Computed values

crystal & symmetry & method & DMC correction to E$_{coh}$ [eV/atom] \\
\hline
BeB$_2$ & F$\bar{4}$3m, cubic & diffusion Monte Carlo on cohesion (with LDA's fixed nodes, against r2SCAN) & -0.32 \\
SrIBr$_2$ & C2/m, monoclinic & diffusion Monte Carlo on cohesion (with LDA's fixed nodes, against r2SCAN+rVV10) & -0.05 \\
alpha-SrSiO$_3$ & - & diffusion Monte Carlo on cohesion (with LDA's fixed nodes, against r2SCAN) & -0.01 \\